Calculated properties

1. Li8CeO6 in R-3, electrons: HSE06 with spin–orbit coupling (remark: The electrons are so heavy that they may hop rather than move in bands, which the calculation assumes) thermoelectric power at 300 K and a carrier density of 1e+18 cm⁻³ -829 μV K⁻¹, thermoelectric power at 300 K and a carrier density of 1e+19 cm⁻³ -630 μV K⁻¹, thermoelectric power at 300 K and a carrier density of 1e+20 cm⁻³ -432 μV K⁻¹, thermoelectric power at 300 K and a carrier density of 1e+21 cm⁻³ -228 μV K⁻¹
2. NH<sub>4</sub>HF<sub>2</sub> in Pmna, no. 53: r2SCAN+rVV10 hole effective mass along [001] 8.6 m_0, m<sub>h</sub>* along a 9.7 m_0, b-axis hole effective mass 12 m_0
3. MnIr<sub>3</sub> in I4/mmm, no. 139, neutral iridium antisite on the manganese site, calculated in a cell of 32 atoms: r²SCAN average outward displacement of the defect's nearest neighbors 0.003 angstrom, maximum change in position of a host atom 0.023 angstrom
4. La4PdO7 in C2/m, holes: HSE06 with spin–orbit coupling peak thermoelectric power factor per relaxation time at 300 K 14 ×10¹⁰ W/(m K² s), peak thermoelectric power factor per relaxation time at 600 K 19 ×10¹⁰ W/(m K² s), peak thermoelectric power factor per relaxation time at 900 K 22 ×10¹⁰ W/(m K² s)
5. AgRhGeS<sub>4</sub> in Imma, no. 74: r²SCAN B/G 2.42, longitudinal acoustic velocity 5.35 km s⁻¹, shear sound velocity 2.76 km s⁻¹, mean sound velocity v<sub>m</sub> 3.09 km s⁻¹, T<sub>D</sub> 346 K, κ<sub>min</sub> 0.86 W/mK
6. Sr3As4O12 in Im-3m: r²SCAN heat of formation -1.81 eV/atom
7. P212121 BeO2H2(001) on Fm-3m NaCl(100): r2SCAN+rVV10 work of separation 0.249 J m⁻², shortest film–substrate distance 2.04 angstrom, potential step due to the interface dipole 0.0228 eV
8. Ca<sub>2</sub>LaIr in Pnma, no. 62: vdW-DF-cx heat of formation -0.35 eV/atom
9. SrCu<sub>2</sub>GeSe<sub>4</sub> in Ama2, no. 40: r2SCAN with spin–orbit coupling (remark: The undoped crystal's own electrons and holes change the coefficient by 10 μV/K or more up to 10¹⁹ per cm³ at 900 K, and the second set's often at heavier doping and lower temperature too. Those values hang on the gap, and on giving electrons and holes the same relaxation time. r2SCAN usually makes a gap too narrow. HSE06 gives these bands a gap of 1.70 eV) Seebeck coefficient S of the undoped material at 600 K -253 μV K⁻¹, Seebeck coefficient S of the undoped material at 900 K -186 μV K⁻¹
10. Cs<sub>2</sub>VF<sub>4</sub> in I4/mmm, no. 139: HSE calculated E<sub>g</sub> 3.66 eV
11. CeSi<sub>3</sub>N<sub>5</sub> in P2<sub>1</sub>2<sub>1</sub>2<sub>1</sub>, no. 19, temperature: 300 K: r²SCAN median mean free path Λ of thermal energy carriers 130 nm, median velocity of the phonons responsible for heat conduction 3.5 km s⁻¹, median relaxation time of heat-carrying phonons 31 ps
12. InGeCrF<sub>6</sub> in P3, no. 143, ε_[11-20] = +0.75%, uniaxial: TASK magnetic moment 0.33 μ_B/atom
13. Y<sub>2</sub>O<sub>2</sub>Se in P-3m1, no. 164: PBEsol, with HSE06's band energies share of electron resistivity from LA and TA phonon scattering (nearest 5%) 0.00 %, electron momentum relaxation time 19 fs, mobility of electrons along the most favourable axis, calculated with full matrix elements 53 cm² V⁻¹ s⁻¹, abs(S) at n<sub>e</sub> = 10¹⁸ cm⁻³ (same model) 440 μV K⁻¹, n-type density-of-states effective mass from HSE06 bands 1.00 m_0, acoustic scattering fraction of the p-type resistivity ρ<sub>ac</sub>/ρ (nearest 5%) 10 %
14. monoclinic GaKP2O7 in P2_1/c, no. 14: r2SCAN with spin–orbit coupling magnitude of the valence-band spin splitting 0.00 meV, k-linear spin-splitting coefficient of the valence band 0.00 eV Å, magnitude of the conduction-band spin splitting 0.00 meV, spin-splitting parameter α of the conduction band 0.00 eV Å
15. 4H-SiC, beryllium incorporated on the silicon sublattice next to phosphorus incorporated on the silicon sublattice: r²SCAN acceptor ionization energy (-1/0) 0.41 eV
16. Sc6P2Te3Se in C2/m: r²SCAN optical absorption per unit volume of a small spherical particle in water between 400 and 700 nm 13 μm²/μm³, optical absorption per unit volume of a small spherical particle in water between 700 and 1350 nm 12 μm²/μm³
17. Ca3Cu2Sn2P4 in P-3m1: r2SCAN+rVV10 interband ε<sub>2</sub> at 3 eV 16, interband ε<sub>2</sub> at 5 eV 8.8
18. P<sub>4</sub>N<sub>4</sub>Br<sub>8</sub> in P4<sub>2</sub>/n, no. 86: r2SCAN+rVV10 shifted to the HSE06 gap long-wavelength refractive index 1.89, high-frequency relative permittivity 3.58, refractive index at 589 nm 1.93, zero-frequency electronic birefringence Δn(0) 0.102, Δn(589 nm) 0.112, Abbe number 31; vs experiment: P4N4Br8 (Pnma): refractive index 1.742 (single crystal, middle principal value)
19. NaHoPd<sub>6</sub>O<sub>8</sub> in Pm-3, no. 200: HSE (remark: 4f levels left out) calculated smallest direct gap 0.49 eV
20. ScIn<sub>3</sub> in I4/mmm, no. 139, cell parameters taken from YIn<sub>3</sub>: GGA-PBEsol (ρλ)_ab 12.01 10⁻¹⁶ Ω m², ρλ along the c-axis 9.980 10⁻¹⁶ Ω m²
21. Fe<sub>2</sub>Ni<sub>2</sub>PdPt<sub>2</sub> in C2/m, no. 12: r²SCAN heat of formation -0.18 eV/atom
22. pyrite-type TiO2 in Pa-3: MACE-MPA-0 (machine-learned potential) lowest q = 0 optical phonon frequency ν<sub>opt</sub> (minus sign if imaginary) -205.9 cm-1
23. SrMgRu2O8 in P-3m1: r²SCAN magnetic moment 0.00 μ_B/atom
24. Tl<sub>2</sub>NiTiO<sub>6</sub> in P2<sub>1</sub>/c, no. 14: r2SCANh heat of formation -1.64 eV/atom
25. C<sub>13</sub>H<sub>16</sub>N<sub>2</sub>S in P-1, no. 2: r2SCAN+rVV10 elastic stiffness C45 -0.3 GPa, elastic stiffness C46 2.8 GPa, elastic stiffness C56 -0.9 GPa
26. Nb<sub>6</sub>RhGa in Pm-3, no. 200: GGA-PBEsol density of states N(E) averaged over approximately E<sub>F</sub> ± 0.2 eV 1.176 states/eV per atom, G<sub>H</sub> 83.86 GPa, VRH Young's modulus 220.3 GPa, elastic constant C<sub>11</sub> 348.6 GPa, elastic constant C<sub>12</sub> 121.5 GPa, elastic constant C<sub>44</sub> 68.34 GPa
27. LiSc2O3 in P-3m1, at: M: r2SCAN, harmonic lowest zone-center optical phonon frequency from r2SCAN (imaginary modes shown as negative) 160 cm-1, largest vibrational wavenumber at the Brillouin-zone centre (r2SCAN, LO shift omitted) 608 cm-1, r2SCAN minimum phonon frequency ω<sub>min</sub> over cell-doubling modes (< 0 if imaginary) 60 cm-1, r2SCAN imaginary soft-mode frequency (most negative value, 0 if none) -56 cm-1, maximum phonon frequency (r2SCAN) 616 cm-1, lowest phonon frequency at the M point (r2SCAN, negative if imaginary) 160 cm-1
28. CdIn<sub>3</sub>SnP<sub>5</sub> in P1, no. 1, temperature: 300: Boltzmann equation in PET-MAD, on a structure that the potential relaxed and DFT didn't off-diagonal fraction κ<sub>OD</sub>/κ<sub>L</sub> at 300 K (phonon Boltzmann transport, MLFF) 0.25 %, relative contribution of four-phonon processes to the scattering of heat-carrying modes at 300 K, from the Boltzmann transport equation with a machine-learned potential 16.2 %, MLIP-BTE mean free path Λ<sub>50</sub> at 50% thermal conductivity accumulation at 300 K 408.2 nm, lattice thermal conductivity κ<sub>a</sub> at 300 K (Boltzmann transport, ML potential) 25.57 W/mK, b-axis lattice thermal conductivity at 300 K (machine-learned interatomic potential, phonon BTE) 25.70 W/mK, c-axis lattice thermal conductivity at 300 K from the Boltzmann transport equation with a machine-learned potential 26.05 W/mK
29. Zn<sub>3</sub>Ga<sub>2</sub>Sn in C2/m, no. 12: r²SCAN V/N 18.5 Å^3/atom
30. Ag2Sc2PaS6 in C2/m: r²SCAN calculated smallest direct gap 0.51 eV, calculated band-gap energy (incl. SOC) 0.31 eV
31. Ba3Ag(PF6)8 in Amm2: HSE06+D3 V/N 14.4 Å^3/atom
32. NaCaAs in F-43m, no. 216: PBEsol+D3 CBM effective mass 0.20 m_0